{"compound": "matlockite-type strontium chloride fluoride", "space_group": "P4/nmm, No. 129", "method": "HSE06", "theoretical energy gap [eV]": 7.34}
{"compound": "SrCaCuO₂Cl₂", "space_group": "I4mm, No. 107", "method": "r2SCAN", "theoretical energy gap [eV]": 0.66}
{"compound": "Ba3CuRu2O9", "space_group": "C2/m", "method": "r2SCAN", "theoretical energy gap [eV]": 0.31}
{"compound": "La₆BiAs₅", "space_group": "C2/m, No. 12", "method": "HSE06", "theoretical energy gap [eV]": 0.00}
{"compound": "chalcopyrite cadmium tin diphosphide", "method": "HSE03", "theoretical energy gap [eV]": 0.99, "expt.": "band gap = 1.17 eV (chalcopyrite, 298 K, direct)"}
{"compound": "KCoO2", "space_group": "P4/nmm", "method": "HISS", "remark": "not the ground state", "theoretical energy gap [eV]": 3.63}
{"compound": "Zn₃STe₂", "space_group": "Cc, No. 9", "method": "r2SCAN+D4", "theoretical energy gap [eV]": 1.80}
{"compound": "PtSBr₂", "space_group": "P2₁/m, No. 11", "system": "-2% biaxial strain in the (100) plane", "method": "TPSS", "theoretical energy gap [eV]": 1.42}
{"compound": "Ca4P2O", "space_group": "I4/mmm", "method": "GW (G0W0 from r2SCAN)", "theoretical energy gap [eV]": 2.63}
{"compound": "C40 CrSi2", "space_group": "P6222", "system": "+0.5% uniaxial strain along [0001]", "method": "HSE06", "theoretical energy gap [eV]": 1.24, "expt.": "unstrained CrSi2 (C40, P6222): band gap = 0.35 eV (thermal gap, resistivity and Hall effect)"}
{"compound": "AgGaSe2", "space_group": "P-4m2", "system": "+2.4% uniaxial strain along [110], other dimensions held", "method": "evGW0@r2SCAN", "theoretical energy gap [eV]": 0.77, "expt.": "unstrained AgGaSe2 (chalcopyrite, I-42d): band gap = 1.8 eV (298 K, direct)"}
{"compound": "YScGe2", "space_group": "Amm2", "method": "TPSS", "theoretical energy gap [eV]": 0.00}